| Formula | Space group | Functional | Total magnetic moment per atom [μB per atom] |
|---|---|---|---|
| Ni2CoFe6Si3 | Imm2 | r2SCAN meta-GGA | 1.40 |